DFT results

At the r²SCAN level, Sr2Ag3AlGe4 (P-4m2) shows a principal EFG component V_zz at the Sr site of 2.40 ×10²¹ V/m², a η_Q(Sr) of 0.34, a magnitude of C_Q(Sr) of 17.7 MHz, a highest Sr NQR frequency of 2.92 MHz, a principal EFG component V_zz at the Al site of -1.09 ×10²¹ V/m² and a η_Q(Al) of 0.00. At the r²SCAN level, Ra3Al2Ge2 (Immm) shows an imaginary part of the dielectric constant due to interband transitions at 3 eV of 13 and an imaginary part of the dielectric constant due to interband transitions at 5 eV of 5.2. According to r²SCAN, FeNi (P63/mmc) has an average net Bader charge per Fe atom of 0.22 e and an average net Bader charge per Ni atom of -0.22 e. According to r²SCAN+rVV10 with dielectric-dependent hybrid r²SCAN band edges, F-43m CdSe(110) on P-4m2 InGaAs2(100) [zincblende (110)], fit 3 (remark: this method missed its lab check) has a valence band discontinuity ΔE_v (positive if higher in CdSe) of -1.23 eV and a conduction band discontinuity ΔE_c (positive if higher in CdSe) of -0.06 eV. According to r²SCAN, Ti5Pd4Zn (Pmmm) has a principal EFG component V_zz at the Zn site of -4.67 ×10²¹ V/m², a η_Q(Zn) of 0.31, a magnitude of C_Q(Zn) of 13.8 MHz and a highest Zn NQR frequency of 4.06 MHz. At the r²SCAN level, an yttrium-on-tantalum substitution (site 2 of 2) in TaSe3 (P21/m) (1 in 8) (remark: doubtful: it includes the strain energy of another functional's geometry) shows a ΔE_sub of -1.33 eV. At the r²SCAN level, Ru5Ir3 (Cmmm) shows a calculated E_gap with SO coupling of 0.00 eV. At the r²SCAN+rVV10 with HSE06 band edges level, Se vacancy in Ba2InSbSe5 (Cmc21) (site 4a at 0 0.28 0.03, in the growth that favours it most) (remark: further charges may be stable; By its imaginary polar vibration the perfect crystal would distort at 0 K, and these numbers are for the undistorted form) shows a formation energy ΔE_f with the Fermi level at the center of the bandgap of 1.15 eV.